1. Li3EuBi2S6 (C2/m): r2SCAN meta-GGA unit cell volume (Z = 2) 516.5 Å³
2. Ga2B3N3P2 (I-4m2, No. 119): TM unit cell volume 199.6 Å³, number of atoms in the cell 20